Crystal & Space group & Functional & Remark & Total magnetic moment [μB/formula unit] \\
\hline
spinel Fe$_{2}$TiO$_{4}$ & No. 227 & DFT-PBEsol & other calculations of this phase find no net moment & 8.00 \\
chromium cobalt germanide (CrCoGe) & No. 194 & r2SCAN+SOC & other calculations of this phase find no net moment & 3.38 \\
HoGeTe3 & R-3 & r2SCAN+rVV10 & 4f moments left out & 0.00 \\
lithium titanium oxide (Li$_{2}$Ti$_{6}$O$_{13}$) & No. 12 & r2SCANh & - & 0.00 \\
TlGeCl3 & R3m & r2SCAN+rVV10 & - & 0.00 \\
CeCuNSe & No. 129 & r2SCAN+rVV10 & - & 0.00 \\
Cs2EuP4O12 & I-4 & DFT-r2SCAN & - & 7.00 \\
Na2SbO3 & C2/m & DFT-r2SCAN & - & 0.00 \\
barium scandium selenide (Ba$_{2}$Sc$_{2}$Se$_{5}$) & No. 15 & DFT-r2SCAN & - & 0.00 \\
lanthanum chromium aluminum oxide (LaCr$_{2}$AlO$_{6}$) & No. 146 & TASK & not the ground state & 6.0 \\
zinc beryllium telluride (Zn$_{3}$BeTe$_{4}$) & No. 215 & DFT-r2SCAN & - & 0.00 \\
Ti$_{3}$Pd$_{2}$PtIn$_{3}$ intermetallic & No. 189 & DFT (LDA) & - & 0.00 \\
palladium scandium sulfide (Pd$_{3}$Sc$_{2}$S$_{6}$) & No. 194 & rev-vdW-DF2 & - & 0.00 \\
GdYNb2O8 & I-4m2 & DFT-HSE06 & another spin order may be lower & 7.00 \\
LaMnFeSi2 & I-4m2 & DFT-HSE06 & other calculations of this phase find no net moment & 6.91 \\
calcium iridium oxide (CaIrO$_{4}$) & No. 15 & DFT-r2SCAN & - & 0.00 \\